Computed values

VZrB4 (space group Pbam) / DFT-r2SCAN / cell volume per atom 9 Å³/atom